{"formula": "cubic Ni1 Pt1 Sc1 Zr1", "sg": "F-43m", "xc": "r²SCAN", "interband ε2 at 3 eV": 9.6, "interband ε2 at 5 eV": 12}
{"formula": "triclinic C38H8F20Mo2N2O8", "sg": "P-1", "xc": "r²SCAN+rVV10", "closest H–C contact distance [angstrom]": 1.08, "closest C–O contact distance [angstrom]": 1.26, "closest C–F contact distance [angstrom]": 1.32, "closest N–C contact distance [angstrom]": 1.34, "smallest carbon–carbon separation d_min [angstrom]": 1.38, "closest Mo–O contact distance [angstrom]": 2.06}
{"formula": "monoclinic Br1 F1 Mn1", "sg": "P2_1/m", "xc": "r²SCAN+U+rVV10", "formation energy relative to the convex hull [meV per atom]": 55, "ρ [g cm⁻³]": 4.13}
{"formula": "monoclinic MoF5 (molybdenum pentafluoride)", "sg": "C2/m", "xc": "r²SCAN+rVV10", "theoretical band gap Eg [eV]": 0.73}
{"formula": "RhTi4S8", "sg": "C2/m", "xc": "r²SCAN", "closest Ti–S contact distance [angstrom]": 2.38, "closest Rh–S contact distance [angstrom]": 2.42}
{"formula": "monoclinic Ac2 Ca3 N6 Pu1", "sg": "C2/m", "xc": "r²SCAN", "atomic volume [Å³ per atom]": 17.3}
{"formula": "rhombohedral Ga1 O12 P3 Zr2", "sg": "R-3c", "xc": "r²SCAN", "modulus of rigidity [GPa]": 48.6, "elastic modulus (E) [GPa]": 128, "Poisson ratio": 0.32, "ρ [g cm⁻³]": 3.35, "hydrostatic bulk modulus [GPa]": 120, "elastic anisotropy index Aᵁ": 0.44}
{"formula": "tetragonal Ag8 Pt1", "sg": "I4/mmm", "xc": "EAM (force field)", "elastic tensor component C44 [GPa]": 54.23, "Hill-averaged Poisson ratio": 0.350, "aggregate compressional wave velocity VP [km s⁻¹]": 3.569, "polycrystalline shear wave velocity [km s⁻¹]": 1.715, "Debye characteristic temperature from elastic data [K]": 225.3}
{"formula": "monoclinic H2 P1 Rb1", "sg": "C2/c", "xc": "r²SCAN shifted to the HSE06 gap", "refractive index n (λ → ∞)": 1.76, "ε_inf": 3.11, "refractive index n (λ = 589 nm)": 1.84, "Δn(λ → ∞)": 0.094, "double refraction for 589 nm light": 0.149, "reciprocal dispersive power": 13}
{"formula": "tetragonal Ag2 Cu1 In1 S4", "sg": "I-42m", "case": "biaxially strained by +1.6% in the (001) plane", "xc": "r²SCAN", "E_strained − E_unstrained [meV per atom]": 1.637, "average of the two in-plane principal stresses (tension taken as positive) [GPa]": 0.697}
{"formula": "orthorhombic VF4 (vanadium tetrafluoride)", "sg": "Pmna", "xc": "r²SCAN+U+rVV10", "elastic modulus c11 [GPa]": 147, "elastic modulus c12 [GPa]": -1.4, "elastic modulus c13 [GPa]": 58.6, "elastic modulus c22 [GPa]": 33.2, "elastic modulus c23 [GPa]": -8.3, "elastic modulus c33 [GPa]": 78.8}
{"formula": "monoclinic Ni8 Sb1 Si2", "sg": "C2/m", "xc": "r²SCAN", "enthalpy of formation [eV per atom]": -0.29}
{"formula": "monoclinic FePO4", "sg": "P21/c", "case": "(11-1) surface", "xc": "r²SCAN+U", "surface energy σ [J/m^2]": 0.59}
{"formula": "Fe6Co", "sg": "R-3", "case": "(11-20) surface, 5.2 Å film", "xc": "r²SCAN", "DOS near EF (about ±0.2 eV) [states/eV per atom]": 0.774, "spin polarisation of the electronic states near the Fermi level [%]": -66.88, "largest local spin magnetic moment μ_spin [Bohr magnetons]": 3.010}
{"formula": "orthorhombic Ge1 S4 Sc6", "sg": "Cmcm", "case": "(001) face, terminated by half a plane of S, with Sc and S beneath and, on the other side, terminated by half a plane of S, with Sc beneath", "xc": "r²SCAN", "average surface formation energy [J/m^2]": 1.09, "mean tensile surface stress averaged over in-plane directions [N/m]": 1.1}
{"formula": "orthorhombic Al1 Hf1 Rh1", "sg": "Pnma", "xc": "r²SCAN", "Fermi-level DOS including spin-orbit effects [per eV per atom]": 0.36, "E_coh with spin-orbit coupling [eV per atom]": 5.82}
{"formula": "monoclinic Al8 Mo2 W1", "sg": "C2/m", "case": "(100) face, 9.0 Å thick film", "xc": "r²SCAN+SOC", "electron work function [eV]": 4.10}
{"formula": "triclinic C16H28N2O4", "sg": "P-1", "xc": "r²SCAN+rVV10", "enthalpy of formation [eV per atom]": -0.24}
{"formula": "LaRhGe", "sg": "I41md", "xc": "PET-OMat-S (machine-learned potential)", "wavenumber of the lowest-lying optical phonon at the Brillouin zone centre (negative if imaginary) [1/cm]": 24.60}
{"formula": "rhombohedral Al3 N1 O3", "sg": "R-3m", "xc": "r²SCAN", "root-mean-square displacement of Al along one axis at 298 K [angstrom]": 0.055, "root-mean-square displacement of O along one axis at 298 K [angstrom]": 0.059, "root-mean-square displacement of N along one axis at 298 K [angstrom]": 0.055}
{"formula": "NaIn5I6", "sg": "C2/m", "xc": "r²SCAN+rVV10", "5s orbital population per In atom (occupied states)": 1.9, "occupied In 5s band center relative to the valence band maximum [eV]": -3.27, "5p orbital population per In atom (occupied states)": 1.0, "5p orbital population per I atom (occupied states)": 5.3, "occupied I 5p band center relative to the valence band maximum [eV]": -2.70}
{"formula": "feldspar-type SrGa2Si2O8", "xc": "r²SCAN", "compression modulus [GPa]": 84}
{"formula": "rhombohedral Co4 Ga1 Mn2 Si1", "sg": "R-3m", "xc": "r²SCAN", "3d orbital population per Mn atom (occupied states)": 5.8, "EF-referenced center of mass of the occupied Mn 3d partial DOS [eV]": -2.31, "3d orbital population per Co atom (occupied states)": 8.0, "EF-referenced center of mass of the occupied Co 3d partial DOS [eV]": -1.88, "4s orbital population per Ga atom (occupied states)": 1.2, "EF-referenced center of mass of the occupied Ga 4s partial DOS [eV]": -7.69}
{"formula": "orthorhombic Al1 S6 Y3", "sg": "Cmc2_1", "xc": "r²SCAN", "Kurtz–Perry effective second-harmonic generation coefficient dKP [pm/V]": 4.24, "largest second-harmonic generation d coefficient for all-parallel polarisations [pm/V]": 7.01, "Miller's delta [pm/V]": 0.041}